Calculated properties

## BaZrP2 (R-3m)
r2SCAN+rVV10 results
C11: 129 GPa
C12: 36.8 GPa
C13: 53.6 GPa
C33: 157 GPa
C44: 62.9 GPa
C14: 23.8 GPa

## Ge2 Ni3 Ti1 (P6₃/mmc)
DFT-r2SCAN results
C11: 302 GPa
C12: 169 GPa
C13: 115 GPa
C33: 260 GPa
C44: 60.5 GPa

## Ag2 Sr5 (C2/c)
DFT-r2SCAN results
C46: -1.7 GPa

## Sb1 Sn5 Te4 (I4/mmm)
r2SCAN+rVV10 results
C11: 86.9 GPa
C12: 55.3 GPa
C13: 6.9 GPa
C33: 120 GPa
C44: 13.4 GPa
C66: 57.3 GPa

## Ag3 Al1 Ga2 Se6 (I4̄)
DFT-r2SCAN results
C16: 0.3 GPa

## Pd3 Pt4 V2 (C2/m)
DFT-r2SCAN results
C44: 137 GPa
C55: 90.2 GPa
C66: 126 GPa
C15: 34.6 GPa
C25: 7.2 GPa
C35: -31.5 GPa

## half-Heusler LaPtBi
r2SCAN+rVV10 results
C11: 156 GPa
C12: 55.6 GPa
C44: 29.8 GPa

## Mo1 O4 Sc1 (Pbcn)
r2SCAN+U results
C11: 242 GPa
C12: 151 GPa
C13: 144 GPa
C22: 255 GPa
C23: 126 GPa
C33: 328 GPa